(La2O3)0.4(Ta2O5)0.35(Al2O3)0.25 glass was studied in r2SCAN+rVV10 (remark: a learned potential made the glass; this method failed its lab check; its conductivities tend to be low), where its Allen–Feldman (AF) thermal conductivity at T = 300 K equals 0.721 W m⁻¹ K⁻¹ and its thermal diffusivity at 300 K equals 0.318 mm²/s.

Within r2SCAN+rVV10, (SiO2)0.87(CaO)0.13 glass (remark: a learned potential made the glass; this method failed its lab check; its conductivities tend to be low) is found to have an Allen–Feldman (AF) thermal conductivity at T = 300 K of 0.894 W m⁻¹ K⁻¹ and a thermal diffusivity at 300 K of 0.523 mm²/s.

(Al2O3)0.418(TiO2)0.411(ZrO2)0.17 glass was studied in r2SCAN+rVV10 (remark: a learned potential made the glass; this method failed its lab check; its conductivities tend to be low), where its Allen–Feldman (AF) thermal conductivity at T = 300 K equals 1.29 W m⁻¹ K⁻¹ and its thermal diffusivity at 300 K equals 0.507 mm²/s.

Within r2SCAN+rVV10, Si0.72Ca0.17Al0.11O0.562N0.809 glass (remark: a learned potential made the glass; this method failed its lab check; its conductivities tend to be low) is found to have an Allen–Feldman (AF) thermal conductivity at T = 300 K of 1.09 W m⁻¹ K⁻¹ and a thermal diffusivity at 300 K of 0.523 mm²/s.

Within r2SCAN+rVV10, amorphous Sb33Se36Te31 (remark: a learned potential made the glass; this method failed its lab check; its conductivities tend to be low) is found to have an Allen–Feldman (AF) thermal conductivity at T = 300 K of 0.171 W m⁻¹ K⁻¹ and a thermal diffusivity at 300 K of 0.139 mm²/s.

(La2O3)0.258(TiO2)0.403(HfO2)0.34 glass was studied in r2SCAN+rVV10 (remark: a learned potential made the glass; this method failed its lab check; its conductivities tend to be low), where its Allen–Feldman (AF) thermal conductivity at T = 300 K equals 0.773 W m⁻¹ K⁻¹ and its thermal diffusivity at 300 K equals 0.334 mm²/s.

Ge10As17Se73 glass (at.%) was studied in r2SCAN+rVV10 (remark: a learned potential made the glass; this method failed its lab check; its conductivities tend to be low), where its Allen–Feldman (AF) thermal conductivity at T = 300 K equals 0.143 W m⁻¹ K⁻¹ and its thermal diffusivity at 300 K equals 0.110 mm²/s.

Within r2SCAN+rVV10, amorphous Hf46Si36Zr18 oxide (remark: a learned potential made the glass; this method failed its lab check; its conductivities tend to be low) is found to have an Allen–Feldman (AF) thermal conductivity at T = 300 K of 0.684 W m⁻¹ K⁻¹ and a thermal diffusivity at 300 K of 0.304 mm²/s.

Ge44Si21Te23Se12 glass (at.%) was studied in r2SCAN+rVV10 (remark: a learned potential made the glass; this method failed its lab check; its conductivities tend to be low), where its Allen–Feldman (AF) thermal conductivity at T = 300 K equals 0.196 W m⁻¹ K⁻¹ and its thermal diffusivity at 300 K equals 0.138 mm²/s.

(Al2O3)0.449(ZrO2)0.348(MgO)0.203 glass was studied in r2SCAN+rVV10 (remark: a learned potential made the glass; this method failed its lab check; its conductivities tend to be low), where its Allen–Feldman (AF) thermal conductivity at T = 300 K equals 1.23 W m⁻¹ K⁻¹ and its thermal diffusivity at 300 K equals 0.498 mm²/s.

In6Ge5Se89 glass (at.%) was studied in r2SCAN+rVV10 (remark: a learned potential made the glass; this method failed its lab check; its conductivities tend to be low), where its Allen–Feldman (AF) thermal conductivity at T = 300 K equals 0.135 W m⁻¹ K⁻¹ and its thermal diffusivity at 300 K equals 0.103 mm²/s.

amorphous Si67C33 at 2.376 g/cm³ was studied in r2SCAN+rVV10 (remark: a learned potential made the glass; this method failed its lab check; its conductivities tend to be low), where its Allen–Feldman (AF) thermal conductivity at T = 300 K equals 0.839 W m⁻¹ K⁻¹ and its thermal diffusivity at 300 K equals 0.468 mm²/s.

Ge49S51 glass (at.%) was studied in r2SCAN+rVV10 (remark: a learned potential made the glass; this method failed its lab check; its conductivities tend to be low), where its Allen–Feldman (AF) thermal conductivity at T = 300 K equals 0.271 W m⁻¹ K⁻¹ and its thermal diffusivity at 300 K equals 0.169 mm²/s.

Within r2SCAN+rVV10, (SnO2)0.718(Ga2O3)0.106(In2O3)0.071(ZnO)0.106 glass (remark: a learned potential made the glass; this method failed its lab check; its conductivities tend to be low) is found to have an Allen–Feldman (AF) thermal conductivity at T = 300 K of 0.824 W m⁻¹ K⁻¹ and a thermal diffusivity at 300 K of 0.327 mm²/s.

Within r2SCAN+rVV10, amorphous HfO2 (remark: a learned potential made the glass; this method failed its lab check; its conductivities tend to be low) is found to have an Allen–Feldman (AF) thermal conductivity at T = 300 K of 0.862 W m⁻¹ K⁻¹ and a thermal diffusivity at 300 K of 0.335 mm²/s.

(ZnO)0.83(In2O3)0.17 glass was studied in r2SCAN+rVV10 (remark: a learned potential made the glass; this method failed its lab check; its conductivities tend to be low), where its Allen–Feldman (AF) thermal conductivity at T = 300 K equals 0.783 W m⁻¹ K⁻¹ and its thermal diffusivity at 300 K equals 0.291 mm²/s.